Simulation summary

When Rb2SeS (Cmcm) is calculated with r2SCAN+rVV10, the hole mass (along a) is 0.60 m_e, the hole mass (along c) is 2.0 m_e and the hole mass (along b) is 4.0 m_e.
We ran HSE06 on Ti4NbN4 (I4/m, tetragonal) and found that its lowest optical phonon at the zone centre (negative if imaginary) is 206.5 cm⁻¹.